{"compound": "Ni15AlSn4", "space_group": "No. 123", "method": "DFT-r2SCAN", "product of resistivity and electron mean free path along the least favourable axis [×10⁻¹⁶ Ω m²]": 54.8, "transport spin polarization Pt [%]": 26}
{"compound": "CsK2Au3Bi2", "space_group": "No. 166", "method": "DFT-r2SCAN", "formation enthalpy [eV per atom]": -0.47}